{"compound": "magnesium zirconium palladium antimonide MgZrPd2Sb2", "space_group": "No. 122", "method": "r²SCAN", "Fröhlich α (holes)": 0.113, "hole polaron stabilization energy [meV]": 3.0, "m_pol (holes) [mₑ]": 0.28, "mean longitudinal optical phonon energy [meV]": 27}